{"formula": "V(110) on ZrO2(001) (tetragonal zirconia structure)", "xc": "r2SCAN+rVV10", "remark": "this method failed a lab check: a work of adhesion's change between two substrates", "work of separation W_sep [J m-2]": 2.99, "interfacial work of adhesion (bounded above by 2γ of the metal) [J m-2]": 2.99, "wetting angle θ [°]": 88.6}
{"formula": "AuScSe2", "sg": "R-3m", "xc": "r2SCAN+rVV10 shifted to the HSE06 gap", "n(0)": 2.72, "optical permittivity ε_opt": 7.38, "index of refraction at 589 nm": 3.06, "optical birefringence (λ → ∞)": 0.347, "birefringence value (Δn) at λ = 589 nm": 0.336, "energy at which direct absorption first reaches 1 per micrometre [eV]": 2.47}
{"formula": "Ba₂RhCu", "sg": "R3m", "xc": "r2SCAN+rVV10", "remark": "metallic, and in good metals electrons carry most of the heat", "B/G": 3.53, "P-wave velocity VP [km s⁻¹]": 2.42, "S-wave velocity VS [km s⁻¹]": 1.10, "mean sound speed [km s⁻¹]": 1.24, "Debye temp. [K]": 113, "minimum lattice thermal conductivity κ_min [W/(m·K)]": 0.24}
{"formula": "CsRuIrGeAs", "sg": "Imm2", "xc": "DFT (r2SCAN)", "calculated VBM–CBM gap [eV]": 0.0}
{"formula": "CdSiN₂", "sg": "I4̄2d", "xc": "RPA@r2SCAN", "formation enthalpy [eV per atom]": -0.7}
{"formula": "AgGa7Al3", "sg": "P3m1", "xc": "DFT (r2SCAN)", "electric field gradient (EFG) Vzz at silver nuclei [×10²¹ V/m²]": -4.04, "EFG asymmetry parameter η at the Ag site": 0.00, "electric field gradient (EFG) Vzz at aluminum nuclei [×10²¹ V/m²]": -1.37, "EFG asymmetry parameter η at the Al site": 0.09, "magnitude of e²qQ/h at the Al site [MHz]": 4.86, "highest Al NQR frequency [MHz]": 1.45}
{"formula": "Ba₃SrCa₂", "sg": "P4/mmm", "xc": "DFT (r2SCAN)", "EFG asymmetry parameter η at the Ca site": 0.00}
{"formula": "VMnFeGe", "sg": "F4̄3m", "xc": "DFT (r2SCAN)", "shear modulus [GPa]": 146, "Young's modulus [GPa]": 369, "transverse contraction ratio": 0.26, "mass density [g/cm^3]": 8.52, "bulk modulus B [GPa]": 258, "universal anisotropy index A^U": 0.00}
{"formula": "Rb₂Pd₂NpSe₄", "sg": "C2/m", "xc": "r2SCAN+rVV10", "atomic volume [Å³ per atom]": 27}
{"formula": "1T-TiS2", "sg": "P-3m1", "case": "electrons", "xc": "r2SCAN + SOC", "remark": "The undoped crystal's own electrons and holes change the coefficient by 10 μV/K or more up to 10¹⁹ per cm³ at 300 K, up to 10²⁰ at 600 K and up to 10²¹ at 900 K, and the second set's often at heavier doping and lower temperature too. Those values, of which some even have their sign reversed, hang on the gap, and on giving electrons and holes the same relaxation time. r2SCAN usually makes a gap too narrow. HSE06 gives these bands a gap of 0.57 eV", "thermopower at 900 K for a doping level of 1e+18 cm⁻³ [μV K⁻¹]": 54, "thermopower at 900 K for a doping level of 1e+19 cm⁻³ [μV K⁻¹]": 45, "thermopower at 900 K for a doping level of 1e+20 cm⁻³ [μV K⁻¹]": -45, "thermopower at 900 K for a doping level of 1e+21 cm⁻³ [μV K⁻¹]": -165}
{"formula": "SrAu4Te", "sg": "F-43m", "xc": "DFT (r2SCAN)", "Au 5d orbital occupancy per atom": 9.8, "barycentre of the filled part of the Au 5d band referenced to the Fermi energy [eV]": -4.50, "Te 5s orbital occupancy per atom": 1.9, "barycentre of the filled part of the Te 5s band referenced to the Fermi energy [eV]": -11.44, "Te 5p orbital occupancy per atom": 4.8, "barycentre of the filled part of the Te 5p band referenced to the Fermi energy [eV]": -2.93}
{"formula": "Ba₂AuSb", "sg": "P4/mmm", "xc": "DFT (LDA)", "formation enthalpy [eV per atom]": -0.8}
{"formula": "AlSi₂P", "sg": "R3m", "xc": "DFT (PBEsol)", "calculated VBM–CBM gap [eV]": 0.7}
{"formula": "Y₃Pt₇Si₄", "sg": "C2/m", "xc": "DFT (r2SCAN)", "real permittivity ε′ at 633 nm": 4.8, "Im(ε) at 633 nm": 15}
{"formula": "ordered GaSb₀.₅P₀.₅", "sg": "P4̄m2", "xc": "r2SCAN+rVV10", "⟨V_Bader⟩(Ga) [Å^3]": 17.5, "⟨V_Bader⟩(Sb) [Å^3]": 33.8, "⟨V_Bader⟩(P) [Å^3]": 27.3}
{"formula": "Sc2Sb", "sg": "P4/nmm", "case": "(100) surface, ending in Sc2Sb over Sc2Sb", "xc": "DFT (r2SCAN)", "tensile surface stress τ averaged over in-plane directions [N/m]": 1.5}
{"formula": "HgCd3Te4", "sg": "Pmm2", "xc": "hybrid DFT (HSE06)", "calculated VBM–CBM gap [eV]": 1.1, "measured": "Cd0.75Hg0.25Te (alloy, F-43m): optical gap = 1.15 eV (film, electrodeposited as x = 0.72, annealed at 300 C with Hg loss, optical absorption)"}
{"formula": "Ba₂MgS₃", "sg": "Pnma", "xc": "Boltzmann equation in r2SCAN+rVV10", "relative coherence contribution to the lattice thermal conductivity at room temperature (BTE, r2SCAN) [%]": 6.01, "anisotropy factor κ_lat(max)/κ_lat(min) at room temperature from the BTE with the r2SCAN meta-GGA": 1.85, "vdW-corrected r2SCAN phonon thermal conductivity κph in the direction of poorest heat conduction at room temperature [W/(m·K)]": 1.77, "average phonon linewidth-to-frequency ratio at room temperature from the Boltzmann transport equation with r2SCAN [%]": 1.75, "average κL at room temperature (BTE, r2SCAN) [W/(m·K)]": 2.42}
{"formula": "CaCu₃Ga₂", "sg": "P6/mmm", "xc": "DFT (r2SCAN)", "shear modulus [GPa]": 45.2, "Young's modulus [GPa]": 117, "transverse contraction ratio": 0.29, "mass density [g/cm^3]": 6.44, "bulk modulus B [GPa]": 91.7, "universal anisotropy index A^U": 0.41}
{"formula": "CaMg₂OsH₈", "sg": "P3̄m1", "xc": "hybrid DFT (HSE06)", "calculated VBM–CBM gap [eV]": 4.1}
{"formula": "Ba₂AgO₃", "sg": "Immm", "xc": "DFT (r2SCAN)", "B/G": 2.17, "P-wave velocity VP [km s⁻¹]": 4.60, "S-wave velocity VS [km s⁻¹]": 2.46, "mean sound speed [km s⁻¹]": 2.74, "Debye temp. [K]": 311, "minimum lattice thermal conductivity κ_min [W/(m·K)]": 0.77}
{"formula": "La3Ni4Ga2", "sg": "C2/m", "case": "-1.6% biaxial strain in the (100) plane", "xc": "rMS-RPBEl", "average DOS within approximately ±0.2 eV of the Fermi level [states/eV per atom]": 0.799}
{"formula": "Ag3TaSe2Te2", "sg": "Cmm2", "xc": "DFT (PBEsol)", "bulk elastic modulus [GPa]": 25}
{"formula": "Na₃Ag₃CuF₈", "sg": "C2/m", "xc": "DFT (r2SCAN)", "electron density-of-states effective mass [mₑ]": 8.1, "effective density of states for electrons at room temperature [cm^-3]": 5.7e+20, "energy offset of the next same-spin conduction band [eV]": 0.81, "exchange splitting between the conduction band minima of the two spin channels [eV]": 0.47, "hole mass [mₑ]": 20, "valence-band density-of-states effective mass [mₑ]": 8.9}